barium magnesium tantalum oxide [P6_3/mmc] | DFT-r2SCAN | total spin moment 0.00 μB per formula unit
YFePdAs2 [P3m1] | DFT-r2SCAN | magnetic moment 0.00 μB per formula unit
CsCl-type NiIn | DFT-r2SCAN | magnetic moment per formula unit 0.00 μB
antiperovskite MgCo3C [Pm-3m] | DFT-r2SCAN | magnetic moment 0.00 μB/formula unit
Hf3C2O [Immm] | DFT-r2SCAN | magnetic moment 0.00 μB/formula unit
Li24Nb7WO28 [P1] | DFT-r2SCAN | net magnetisation 0.00 μB per formula unit
HfBi [P4/nmm] | r²SCAN+rVV10 | net moment per formula unit 0.00 μB
Mn16O31 [Amm2] | r²SCAN+U (remark: the magnetic order is undecided) | net magnetic moment per f.u. 4.00 μ_B
PrIrSi [P4/nmm] | DFT-PBEsol (remark: other calculations of this phase find no net moment) | net magnetic moment 2.23 μB/formula unit
LaMnN3 [C2/m] | DFT-r2SCAN | magnetic moment 0.00 μB per formula unit
LiFe11O17 [Cm] | DFT-r2SCAN (remark: another spin order may be lower) | magnetic moment 14.99 μB/formula unit
CsSrMnBr5 [C2/c] | r²SCAN+U+rVV10 | magnetic moment 5.00 μB/formula unit
Tl5VO5 [C2/m] | DFT-r2SCAN | net magnetic moment 0.00 μB per formula unit
LiSrAlP2 [P2_1/c] | DFT-PBE | magnetic moment per formula unit 0.00 μB
MnNi6Rh [P4/mmm] | DFT-r2SCAN | magnetic moment 9.47 μB per formula unit
Y3Cu2Ga [P-3m1] | DFT-r2SCAN | net moment 0.00 μB/formula unit